## BaCa2Cu3O9SrTl in #6
r²SCAN results
mean Bader basin volume (Tl): 18.8 Å³
mean Bader basin volume (Ba): 21.7 Å³
mean Bader basin volume (Sr): 16.0 Å³
mean Bader basin volume (Ca): 11.0 Å³
mean Bader basin volume (Cu): 10.1 Å³
mean Bader basin volume (O): 12.8 Å³

## Cl5Cs2ITc in #107
r2SCAN + spin-orbit coupling results
magnetic anisotropy constant: -0.62 MJ/m³
magnetic anisotropy energy: -1.1 meV per magnetic atom

## Mn3Nd4NiO12 in #2
r2SCAN+U results
density: 7.04 g/cm³
energy above competing phases: 3 meV/atom

## CoF6LiMg in #102
r2SCAN+U results
formation energy: -2.96 eV per atom